Calculated properties

When Bi1 Se4 Tl3 (R-3m, No. 166) is calculated with r2SCAN+rVV10, the unscreened plasma frequency is 0.31 eV, the square root of the mean-square Fermi velocity is 2.45 ×10⁵ m/s, the minimum plasma energy ħω_p is 0.26 eV, the highest plasma frequency ωp in any direction is 0.38 eV and the ρ0λ along the best axis is 964 ×10⁻¹⁶ Ω m².

When F12 Na6 Ru1 (P-1, No. 2) is calculated with r2SCAN meta-GGA, the net magnetic moment μ is 0.21 μB/atom.

We ran r2SCAN meta-GGA on Co2 La3 (R-3c, No. 167) and found that its electronic DOS at the Fermi energy is 0.58 per eV per atom.

We ran vdW-DF-cx on Ir1 Rh3 (I4/mmm, No. 139) and found that its electronic density of states near the Fermi level (within about 0.4 eV) is 1.229 states/eV per atom.

When Ag1 Cu2 Ge1 Se4 (I-42m, No. 121) is calculated with r2SCAN meta-GGA, the principal EFG component Vzz at the Ge site is -0.69 ×10²¹ V/m², the EFG asymmetry (Ge) is 0.00, the magnitude of the Ge quadrupole coupling constant is 3.26 MHz, the highest NQR transition frequency for Ge is 0.544 MHz, the principal EFG component Vzz at the Se site is 27.5 ×10²¹ V/m² and the EFG asymmetry (Se) is 0.05.

When Cu1 Pt1 Y2 (Pmn2_1, No. 31) is calculated with r2SCAN meta-GGA, the elastic tensor component C44 is 28.0 GPa, the elastic tensor component C55 is 37.8 GPa and the elastic tensor component C66 is 35.0 GPa.

When Gd1 Ir2 U1 (P2_1/m, No. 11) is calculated with r2SCAN meta-GGA, the principal EFG component Vzz at the Gd site is -1.84 ×10²¹ V/m², the EFG asymmetry (Gd) is 0.24, the magnitude of the Gd quadrupole coupling constant is 56.6 MHz and the highest NQR transition frequency for Gd is 28.6 MHz.

We ran r2SCAN meta-GGA on Al2 Se1 Sn1 (I-42d, No. 122) (+3% biaxial strain in the (110) plane) and found that its softest optical mode frequency at q = 0 (negative if unstable) is 74.75 cm^-1.

We ran r2SCAN+rVV10 on C11H12N6O3 (Cc, No. 9) and found that its average C Bader charge is 0.43 e, its average H Bader charge is 0.24 e, its average O Bader charge is -0.58 e and its average N Bader charge is -0.97 e.

We ran r2SCAN shifted to the HSE06 gap on Sr3UO2(TeO3)4 (C2/c) and found that its static refractive index n(0) is 1.85, its electronic dielectric constant is 3.44, its n(589 nm) is 1.89, its long-wavelength birefringence is 0.062, its optical birefringence at 589 nm is 0.075 and its Abbe number is 32.

We ran AM05 on a Ni atom occupying an Al lattice site in Al2 Pt4 Sc1 Y1 (P-6m2, No. 187) (1 in 8) (remark: doubtful: it includes the strain energy of another functional's geometry) and found that its ΔE_sub is 1.86 eV.

When Ge1 Ni3 Y3 (C2/m, No. 12) is calculated with r2SCAN meta-GGA, the principal EFG component Vzz at the Ge site is 7.02 ×10²¹ V/m², the EFG asymmetry (Ge) is 0.45, the magnitude of the Ge quadrupole coupling constant is 33.3 MHz and the highest NQR transition frequency for Ge is 5.45 MHz.

We ran r2SCAN meta-GGA on V2WCr (Immm) and found that its principal EFG component Vzz at the V site is -0.93 ×10²¹ V/m², its EFG asymmetry (V) is 0.78, its magnitude of the V quadrupole coupling constant is 1.17 MHz, its highest NQR transition frequency for V is 0.234 MHz, its principal EFG component Vzz at the W site is -7.28 ×10²¹ V/m² and its EFG asymmetry (W) is 0.53.

When ordered MgIn0.25Ga3.75 (P4/mmm, No. 123) is calculated with r2SCAN meta-GGA, the interband ε2 at 3 eV is 6.5 and the interband ε2 at 5 eV is 1.6.

When NiAs-type MgSe is calculated with r2SCAN+rVV10, the net magnetic moment μ is 0.00 μB/atom.

We ran HSE06 hybrid DFT on Ag4 O5 W1 (Cmcm, No. 63) and found that its calculated smallest direct band-gap energy Eg,dir is 2.13 eV, its calculated band-gap energy (incl. SOC) is 2.10 eV, its density is 5.44 g cm⁻³ and its decomposition energy ΔEd (compound minus competing phases) is 82 meV/atom.